[DFT-LDA] CuBi (space group P63/mmc): cell volume V (Z = 2) = 80.82 Å³
[rev-vdW-DF2] Pb2SeTe (space group P4/nmm, No. 129): cell volume V = 256.3 Å³, number of formula units Z = 2
[r²SCAN+U+rVV10] Mn12F23 (space group P1): cell volume V (35 atoms) = 450.4 Å³
[DFT (PBE)] ordered Al0.25Ga0.75As0.5Sb0.5 (space group P1, No. 1): cell volume V = 215.7 Å³, number of atoms in the cell = 8, volume per atom = 26.96 Å³
[optB86b-vdW] YAlTe3 (space group R3m, No. 160): cell volume V (hexagonal axes, Z = 3) = 502.8 Å³, volume per atom = 33.52 Å³
[r2SCAN meta-GGA] YRuPbSi (space group P21/m, No. 11): cell volume V = 167.3 Å³, number of atoms in the cell = 8, volume per atom = 20.91 Å³
[DFT (PBE)] Sc2V2GeSi (space group P4mm): cell volume V = 101.7 Å³, number of formula units Z = 1
[PBE+D3(BJ)] Li3Al2GaS6 (space group C2, No. 5): cell volume V (24 atoms) = 444.0 Å³
[PET-OMat-S (machine-learned potential)] ScInAl2N4 (space group Aem2, No. 39): cell volume V = 409.7 Å³, number of formula units Z = 4, volume per atom = 12.80 Å³
[MACE-MPA-0+D3(BJ) (machine-learned potential)] InGaP6O18 (space group P1): cell volume V = 332.6 Å³, number of formula units Z = 1
[r2SCAN meta-GGA] RbMoSbO6 (space group Ima2, No. 46): cell volume V = 551.2 Å³, number of formula units Z = 4, volume per atom = 15.31 Å³
[r²SCAN+rVV10] K2HfTe2Cl (space group P-3m1, No. 164): cell volume V = 181.1 Å³, number of atoms in the cell = 6